Cs3Re2OCl10 (No. 139) by r2SCAN+rVV10 -> electron effective mass m* 44.00 mₑ
LiVO3 (Cm) by LDA+U (remark: doubtful) -> electron effective mass m* 1.90 mₑ
ordered Sn0.5Si0.5PbO4 (No. 12) by r2SCAN -> electron effective mass m* 0.16 mₑ
GeOF2 (No. 4) by r2SCAN+rVV10 -> electron effective mass m* 0.58 mₑ